Formula	Space group	Theory	Cell volume (8 atoms) [Å³]
tetragonal Cu1 Ga1 O1 Te1	P4/nmm, #129	DFT-r2SCAN	134.1